We ran r2SCAN+rVV10 on Re2O2BrCl3 (C2) and found that its average distance from the Re site to its 2 nearest neighbors is 1.858 Å.